r²SCAN+rVV10 run on InP2S6 in R3 finished: net magnetic moment μ = 0.10 μ_B/atom
HSE06+D3 run on LiHgI₃ in Cmc2₁, No. 36 finished: net magnetic moment μ = 0.00 μ_B/atom
DFT-r2SCAN run on Pt2TiAl in C2/m finished: net magnetic moment μ = 0.00 μ_B/atom
r²SCAN+rVV10 run on Mn₆RuPd in Pm3̄, No. 200 (remark: not the ground state; doubtful) finished: net magnetic moment μ = 2.79 μ_B/atom